Computed values

[r2SCAN+rVV10] Pm-3m SrTiO3(110), distorted by relaxation, on P42/mnm IrO2(100) (remark: an idealized interface; this method failed its lab check): clamped-ion inverse interface capacitance = 2.7 m²/F, interface contribution to EOT (frozen ions) = 0.9 Å
[r2SCAN+rVV10] AlN(10-10)/Fe(110) stack (remark: an idealized interface; this method failed its lab check): clamped-ion inverse interface capacitance = -1.5 m²/F, interface contribution to EOT (frozen ions) = -0.5 Å
[r2SCAN+rVV10] LaLuO3(100)/Fe(110) stack (remark: an idealized interface; this method failed its lab check): clamped-ion inverse interface capacitance = -1.1 m²/F, interface contribution to EOT (frozen ions) = -0.4 Å